Compound, Symmetry, Method, Quadrupole coupling size (Ca) [MHz], Highest NQR line (Ca) [MHz]
SrCaPd2Sn4, No. 38, DFT (r2SCAN), 1.27, 0.260